{"formula": "Ga12Fe", "sg": "No. 204", "case": "fixed FeAl12 cell", "xc": "PBEsol", "density of states within about 0.4 eV of the Fermi energy [states/eV per atom]": 0.370}
{"formula": "Pt2AgSn4", "sg": "R-3m", "case": "Sb substituting for Sn (4-fold site), 1 in 16", "xc": "r2SCAN-L", "density of states within about 0.4 eV of the Fermi energy [states/eV per atom]": 0.368}
{"formula": "Au5InF8", "sg": "R-3m", "xc": "LDA", "density of states within about 0.4 eV of the Fermi energy [states/eV per atom]": 0.707}
{"formula": "Sn5S6Te4", "sg": "No. 156", "case": "under biaxial strain of -1.6% in the (0001) plane", "xc": "TM", "density of states within about 0.4 eV of the Fermi energy [states/eV per atom]": 0.311}
{"formula": "Mo2TiWS8", "sg": "No. 25", "xc": "HSE06+D3(BJ)", "density of states within about 0.4 eV of the Fermi energy [states/eV per atom]": 0.175}
{"formula": "Sn4Ag3AuBa2", "sg": "No. 115", "case": "neutral silver-site vacancy (5-fold site), supercell of 30 atoms", "xc": "SCAN+rVV10", "density of states within about 0.4 eV of the Fermi energy [states/eV per atom]": 0.473}
{"formula": "Ni3Ti4", "sg": "No. 148", "case": "tungsten substituting for titanium (site 1 of 3), sublattice concentration 1/16", "xc": "MGGAC", "density of states within about 0.4 eV of the Fermi energy [states/eV per atom]": 1.163}
{"formula": "L12 Pt3V", "xc": "r2SCAN", "density of states within about 0.4 eV of the Fermi energy [states/eV per atom]": 0.877, "spin polarization ratio near the Fermi energy [%]": 56.40, "maximum spin magnetic moment on a single atom [Bohr magnetons]": 1.752, "experiment": "Pt3V (phase not stated): ordered moment = 1 μB (for V, 1.7 K, atomically ordered)"}
{"formula": "SrCaRh2Ge2", "sg": "P4mm", "xc": "r2SCAN+rVV10", "density of states within about 0.4 eV of the Fermi energy [states/eV per atom]": 0.543}
{"formula": "Mo2WCr3C6", "sg": "No. 156", "case": "manganese substituting for chromium (site 2 of 3), doped with 8.33% manganese", "xc": "optB86b-vdW", "density of states within about 0.4 eV of the Fermi energy [states/eV per atom]": 0.296}
{"formula": "TmCsO2", "sg": "No. 166", "xc": "LDA (VWN)", "density of states within about 0.4 eV of the Fermi energy [states/eV per atom]": 2.010, "spin polarization ratio near the Fermi energy [%]": -99.70, "maximum spin magnetic moment on a single atom [Bohr magnetons]": 1.768}
{"formula": "CrMoV2", "sg": "No. 65", "xc": "PBEsol", "density of states within about 0.4 eV of the Fermi energy [states/eV per atom]": 0.878}
{"formula": "Al3Nb5C", "sg": "No. 193", "xc": "PBEsol", "density of states within about 0.4 eV of the Fermi energy [states/eV per atom]": 0.558}
{"formula": "Al3La4O10", "sg": "No. 139", "case": "carbon substituting for oxygen (site 3 of 4), doped with 5% carbon", "xc": "r2SCAN", "density of states within about 0.4 eV of the Fermi energy [states/eV per atom]": 0.018}
{"formula": "AgYMgLi", "sg": "No. 216", "case": "1/1 superlattice", "xc": "r2SCAN", "density of states within about 0.4 eV of the Fermi energy [states/eV per atom]": 0.799}
{"formula": "Ga3Pd4La2Si", "sg": "No. 21", "case": "cadmium substituting for gallium (4-fold site), sublattice concentration 1/9", "xc": "optB88-vdW", "density of states within about 0.4 eV of the Fermi energy [states/eV per atom]": 0.583}